Calculated properties

* I (P3<sub>1</sub>21): DFT-PBE enthalpy of formation 0.1 eV/atom
* ScMnCo (Imma): DFT-r2SCAN maximum local magnetic moment 3.16 Bohr magnetons, J<sub>s</sub> 0.94 T, modulus of the electron spin polarization P(E<sub>F</sub>) 26 %, energy by which FM order is favored over the best competing order 42 meV per magnetic atom
* CuAu-ordered Ga2PAs (P-4m2), -3% biaxial strain in the (001) plane: DFT-PBEsol polycrystalline shear wave velocity 3.120 km/s, Debye temperature Θ<sub>D</sub> from the average sound velocity 377.3 K
* RbMn<sub>4</sub>AsSe<sub>3</sub> (Amm2): r2SCAN+rVV10 computed direct gap E<sub>g</sub>^dir 1.31 eV